Calculated properties

Task: estimate the r²SCAN result for weberite-type Gd3NbO7 (No. 63) (remark: has imaginary modes).
Answer: most imaginary phonon frequency -85 cm-1 and highest phonon frequency 878 cm-1

Q: What does r²SCAN give for α-Na3PS4?
A: The static permittivity is 9.6.